When LaSiO (space group P4/nmm) is calculated with r2SCAN, the unit cell volume (6 atoms) is 124.3 Å³ and the volume per atom is 20.72 Å³.
When Bi2RuScO6 (space group P4/mmm) is calculated with MACE-MPA-0 (machine-learned potential), the unit cell volume is 131.5 Å³ and the number of formula units Z is 1.
When Mn4PdTe4 (space group #121) is calculated with r²SCAN+rVV10, the unit cell volume is 461.3 Å³, the number of formula units Z is 2 and the volume per atom is 25.63 Å³.
When W3Ta (space group Pmm2) is calculated with EAM (force field), the unit cell volume is 134.9 Å³ and the number of formula units Z is 2.
When Ta2Al (space group #65) is calculated with PBE, the unit cell volume (Z = 10) is 516.6 Å³ and the volume per atom is 17.22 Å³.
When Na2SrTa2O7 (space group #139) is calculated with PBE0, the unit cell volume is 315.1 Å³ and the number of atoms in the cell is 24.
When CsCl-type MgTb is calculated with MACE-MPA-0 (machine-learned potential), the unit cell volume is 55.04 Å³, the number of atoms in the cell is 2 and the volume per atom is 27.52 Å³.
We ran r2SCAN on Mg6WMoO12 (space group #148) and found that its unit cell volume (hexagonal axes, 60 atoms) is 651.6 Å³.